Computed values

crystal; system; method; binding energy per unit area between the two layers [J/m²]
SnAt₂; atomically thin sheet, two monolayers in the same orientation, astatine above tin; rVV10; 0.279